First-principles data

LaLi5F8 (I-4m2) by PET-MAD-S 1.6 (machine-learned potential) => enthalpy of formation -3.4 eV/atom